DFT results

Crystal	Space group	Case	Theory	Defect luminescence FWHM at 300 K [eV]	Defect Huang-Rhys factor S
monoclinic Cu2Ga2Te3S	#5	Ru_Cu defect	the study of a defect (r²SCAN+rVV10, along one configuration coordinate)	0.25	17.0